Simulation summary

Fe2ZrI8 (C2/m, monoclinic) was studied in r2SCAN+U+rVV10, where its principal component of the electric field gradient at the iron site equals 17.6 ×10²¹ V/m², its asymmetry parameter of the electric field gradient at Fe equals 0.65, its principal component of the electric field gradient at the zirconium site equals -9.16 ×10²¹ V/m², its asymmetry parameter of the electric field gradient at Zr equals 0.36, its Zr quadrupolar coupling constant CQ (absolute value) equals 39.0 MHz and its highest ν_NQR(Zr) equals 11.4 MHz.